| Compound | Symmetry | Theory | Cell volume V (14 atoms) [Å³] |
|---|---|---|---|
| BaCaN12 | Pm, #6 | r2SCAN+SOC | 204.4 |